First-principles data

Formula; Symmetry; Theory; Result
Pt2Si; P-62m; BEEF-vdW; "cell volume V 135.0 Å³; number of formula units Z 3"
GaPd2Mn; I4/mmm, #139; PBEsol; "volume of the conventional unit cell 112.5 Å³; number of atoms in the cell 8"
Zn3PtY3Si2; P-62m, #189; r2SCAN; "unit cell volume 173.1 Å³; number of atoms in the cell 9"
MoGeAs; C2/m, #12; r2SCAN; "unit cell volume 202.9 Å³; number of atoms in the cell 12"